formula & space group & functional & result \\
\hline
BaGa2Si2O8 & C2/c, no. 15 & HSE06+D3 & unit cell volume 1507 Å³; number of formula units Z 8; volume per atom 14.49 Å³ \\
Al2Si2O7 & P43212, no. 96 & r2SCAN & volume of the conventional unit cell 409.2 Å³; number of formula units Z 4 \\
ScTi5 & P-62m, no. 189 & PET-OMAD-S (machine-learned potential) & volume of the unit cell (Z = 1) 106.1 Å³ \\
YBC & C2/m, no. 12 & r2SCAN & cell volume 169.1 Å³; number of atoms in the cell 12; volume per atom 14.09 Å³ \\
Ba2Co2O5 & Pba2, no. 32 & r2SCAN+U & volume of the unit cell (Z = 2) 290.3 Å³ \\
glaserite-type K3ScV2O8 & - & r2SCAN & unit cell volume (14 atoms) 212.8 Å³ \\
TaNb4 & I4/m, no. 87 & HSE06 & conventional cell volume 178.6 Å³; number of formula units Z 2; volume per atom 17.86 Å³ \\
BaIr2GeSi & P4/nmm & r2SCAN & unit cell volume (10 atoms) 208.8 Å³; volume per atom 20.88 Å³ \\
MgZn2P2 & P-3m1, no. 164 & r2SCAN+rVV10 & volume of the unit cell 85.30 Å³; number of atoms in the cell 5 \\
KTlAu2Te2 & P-3m1, no. 164 & r2SCAN+rVV10 & unit-cell volume 178.5 Å³; number of formula units Z 1 \\
Cs2AgYF6 & Fm-3m, no. 225 & HSE06 & volume of the unit cell 810.4 Å³; number of formula units Z 4 \\
Sn2Zn5S6Se & R3m, no. 160 & PBE & cell volume (hexagonal axes, 42 atoms) 998.8 Å³; volume per atom 23.78 Å³ \\